Computed values

* Ti4ZnPbC2 (P-6m2): PET-OMat-S (machine-learned potential) cell volume (Z = 1) 119.1 Å³
* ReSSe (R3m): LDA cell volume (hexagonal axes) 159.6 Å³, number of atoms in the cell 9, volume per atom 17.73 Å³